DFT results

Compound; Symmetry; Theory; Density [g/cm³]; Cohesive energy [eV/atom]
Li3Fe5S8; I-4; r2SCAN+rVV10; 3.02; 4.20